[DFT-r2SCAN] monoclinic Ti-Mn compound Ti7Mn2 (space group #12): E_form = -0.05 eV atom⁻¹
[r2SCAN and r2SCAN+rVV10] trigonal Bi2Mg3: ε(0) = 29.5
[DFT-r2SCAN] monoclinic Ca-In-Sn compound Ca2In7Sn2 (space group #12): lightness (L*) = 91, a* (CIELAB colour) = 0.00, b* value = 1, C* value in CIELAB color space = 1
[DFT-r2SCAN] orthorhombic Sc-Hf-Zr compound Sc3HfZr2 (space group #59): shortest Sc–Zr distance = 3.11 angstrom, shortest Sc–Hf distance = 3.13 angstrom
[DFT-HSE06] monoclinic BeCdSe3TeZn2 (space group #6): E_form = -0.71 eV atom⁻¹
[r2SCAN with HSE06 band edges] orthorhombic Mg2VN3 (magnesium vanadium nitride) (space group #36), vanadium vacancy defect, at the chemical potential limit most favorable to the defect (remark: further charges may be stable): ΔHf (EF = E_VBM + Eg/2) = 6.02 eV
[DFT-r2SCAN] tetragonal F2Mn2OSe2Sr2 (space group #139): C11 = 139 GPa, C12 = 60.2 GPa, C13 = 45.6 GPa, C33 = 76.6 GPa, C44 = 39.6 GPa, C66 = 46.6 GPa
[DFT-r2SCAN] tetragonal LaCr2C2 (lanthanum chromium carbide) (space group #139) (remark: The state that began with all its spins parallel has moments of quite other sizes, and lies 66 meV per spin above this order in r2SCAN, which is far less than in the model. So its spins don't follow the model, and none of these values can be relied on): antiferromagnetic ordering temperature = 768 K, mean-field transition temperature TMF = 1030 K, magnon bandwidth W = 608 meV, maximum magnon velocity v_max = 120 km/s, minimum magnon velocity v_min = 77 km/s
[mBJ] monoclinic CdCs2HSb (space group #11) (remark: doubtful): harmonic mean of the directional hole effective masses = 0.461 m₀
[DFT-r2SCAN] tetragonal Ge2Mn6N (space group #115): magnetic moment per atom = 0.00 Bohr magnetons per atom
[DFT-r2SCAN] hexagonal GdN7RaSi4 (space group #186): mean Bader basin volume V_Bader of Ra = 24.2 Å³, mean Bader basin volume V_Bader of Gd = 14.2 Å³, mean Bader basin volume V_Bader of Si = 3.5 Å³, mean Bader basin volume V_Bader of N = 15.6 Å³
[r2SCAN + spin-orbit coupling] monoclinic Au3SnP7 (gold tin phosphide) (space group #11), valence-band holes (remark: The undoped crystal's own electrons and holes change the coefficient by 10 μV/K or more up to 10¹⁹ per cm³ at 300 K, up to 10²⁰ at 600 K and up to 10²⁰ at 900 K, and the second set's often at heavier doping and lower temperature too. Those values, of which some even have their sign reversed, hang on the gap, and on giving electrons and holes the same relaxation time. r2SCAN usually makes a gap too narrow. HSE06 gives these bands a gap of 0.47 eV): max. power factor/τ (T = 300 K) = 8.7 ×10¹⁰ W/(m K² s), max. power factor/τ (T = 600 K) = 19 ×10¹⁰ W/(m K² s), max. power factor/τ (T = 900 K) = 28 ×10¹⁰ W/(m K² s)
[r2SCAN+rVV10 with HSE06 band edges] ZrMo2O8 (space group C2/m), O vacancy, site 4i at 0.16 0 0.28, in the growth that favours it most (remark: further charges may be stable): formation energy in the +2 charge state with the Fermi level at the valence band maximum = -3.73 eV, formation energy in the +1 charge state with the Fermi level at the valence band maximum = -0.76 eV
[r2SCAN+rVV10] rhombohedral CsLaS2 (cesium lanthanum sulfide) (space group #166): normalized first moment of the occupied S 3p projected density of states about the VBM = -0.88 eV
[r2SCAN with HSE06 band edges] tetragonal BaLa2PtO5 (barium lanthanum platinum oxide) (space group #127), La vacancy defect (remark: further charges may be stable): ZPL position for electron capture by a center of charge -2 = 2.84 eV, lattice relaxation energy for electron capture by the -2 charge state = 0.64 eV, ⟨ħω⟩ (e⁻ capture, initial q = -2) = 66 meV, Huang–Rhys factor (lower bound) for electron capture in the -2 charge state = 9.7, classical electron capture barrier for charge state -2 = 1.87 eV, photoluminescence peak energy for radiative recombination of a conduction-band electron with the defect in charge state -2 = 2.19 eV
[DFT-r2SCAN] orthorhombic Ti-Cu-Zn compound Ti5CuZn4 (space group #51): mean Bader basin volume V_Bader of Ti = 12.3 Å³, mean Bader basin volume V_Bader of Cu = 17.5 Å³, mean Bader basin volume V_Bader of Zn = 18.4 Å³